| Compound | Space group | Method | Remark | Result |
|---|---|---|---|---|
| Ge₃Si | Pmma | GFN1-xTB (tight binding) | - | unit cell volume 190.0 Å³; number of formula units Z 2 |
| Ba₂Sr₂Ca₃ | P1̄ | DFT (r2SCAN) | - | cell volume V (Z = 1) 364.5 Å³; volume per atom 52.07 Å³ |
| ferroelectric NaNO₂ | - | DFT (PBE) | - | cell volume (Z = 2) 112.6 Å³ |
| Mg₂Pd₃In₅ | Cmc2₁ | DFT (r2SCAN) | - | conventional cell volume 812.4 Å³; number of formula units Z 4 |
| Sn₃CGe₂ | P3m1 | r2SCAN+SOC | - | unit cell volume (Z = 1) 146.2 Å³; volume per atom 24.37 Å³ |
| ScFe₂GeC | Cmcm | DFT (PBEsol) | doubtful: it relaxed to a cell whose proportions differ from the given one's by over 8% | cell volume V 247.7 Å³; number of formula units Z 4 |
| Pb₅Te₆ | C2/m | r2SCAN+rVV10 | - | unit-cell volume (Z = 2) 759.7 Å³ |
| YScTe2 | Imm2 | r2SCAN+rVV10 | - | cell volume V (Z = 2) 218.3 Å³ |
| β-NiMn | - | DFT (PBE) | - | volume of the unit cell 24.86 Å³; number of atoms in the cell 2 |
| D03 Fe₃Al | - | DFT (PBEsol) | - | unit cell volume 181.5 Å³; number of atoms in the cell 16 |
| Au₇Cu | Cmmm | hybrid DFT (HSE06) | doubtful: it relaxed to a cell whose proportions differ from the given one's by over 8% | unit-cell volume 271.1 Å³; number of atoms in the cell 16; volume per atom 16.95 Å³ |
| Li2HgSiS3Se | Cm | SevenNet-0 (machine-learned potential) | - | volume of the conventional unit cell 354.3 Å³; number of formula units Z 2 |